DFT results

- monoclinic RhSbS₄ (space group C2/m): r²SCAN+rVV10 computed smallest direct band-gap energy E_g,dir 1.61 eV, computed E_g (with SOC) 1.30 eV
- rhombohedral CaGeSe₂ (space group R3̄m): HSE06 computed smallest direct band-gap energy E_g,dir 1.94 eV, computed E_g (with SOC) 1.91 eV
- rhombohedral CaLaSbTe (space group R3m): HSE06 computed smallest direct band-gap energy E_g,dir 1.53 eV, computed E_g (with SOC) 0.58 eV, computed minimum vertical band gap in the presence of SOC 1.40 eV
- tetragonal As₂O₅ (space group P4₁2₁2): HSE06 computed smallest direct band-gap energy E_g,dir 3.69 eV, computed E_g (with SOC) 3.69 eV
- orthorhombic FeScO₂Cl₂ (space group Pmm2): r²SCAN+U+rVV10 computed smallest direct band-gap energy E_g,dir 2.59 eV
- orthorhombic K₂EuMgSb₂ (space group Pmc2₁): HSE06 computed smallest direct band-gap energy E_g,dir 1.00 eV
- trigonal CsSrBiBr₆ (space group P312): HSE06 computed smallest direct band-gap energy E_g,dir 4.37 eV, computed E_g (with SOC) 3.24 eV, computed minimum vertical band gap in the presence of SOC 3.27 eV
- C12H16BN6NaS3 (space group P-1): r²SCAN+rVV10 computed smallest direct band-gap energy E_g,dir 3.46 eV
- monoclinic FrNiO₂ (space group C2/m): HSE06 computed smallest direct band-gap energy E_g,dir 3.07 eV, computed E_g (with SOC) 3.06 eV
- Ca11Re4O24 (space group I41): HSE06 computed smallest direct band-gap energy E_g,dir 0.91 eV
- triclinic C₂H₈CdN₄O₈Re₂S₂ (space group P1̄): r²SCAN+rVV10 computed smallest direct band-gap energy E_g,dir 3.24 eV, computed E_g (with SOC) 3.20 eV
- orthorhombic BiMg₂O₂(PO₄) (space group Cmcm): HSE06 computed smallest direct band-gap energy E_g,dir 5.08 eV, computed E_g (with SOC) 4.63 eV, computed minimum vertical band gap in the presence of SOC 4.63 eV
- tetragonal NaLiS (space group P4/nmm): GW (G0W0@r²SCAN) computed smallest direct band-gap energy E_g,dir 5.35 eV, quasiparticle weight at the valence band maximum 0.78, Z(CBM) 0.83
- orthorhombic ordered BeGe₀.₅Si₀.₅N₂ (space group Pmn2₁): HSE06 computed smallest direct band-gap energy E_g,dir 5.88 eV, crystal density 4.18 g/cm^3, energy relative to competing phases 0 meV/atom
- cubic Na₆FeH₈ (space group Fm3̄m): HSE06 computed smallest direct band-gap energy E_g,dir 2.60 eV, computed E_g (with SOC) 2.58 eV
- orthorhombic KY₂AuTe₄ (space group Cmcm): r²SCAN+rVV10 computed smallest direct band-gap energy E_g,dir 1.10 eV, computed E_g (with SOC) 0.76 eV